Calculated properties

When intermetallic W2Mo (P-3m1) is calculated with EAM (force field), the softest optical mode frequency at q = 0 (negative if unstable) is 142.6 1/cm.
We ran G0W0 from r2SCAN, before the exciton on AgC4N3 (silver(I) tricyanomethanide) (R-3c) and found that its theoretical fundamental gap from G0W0 without electron–hole interaction is 4.75 eV.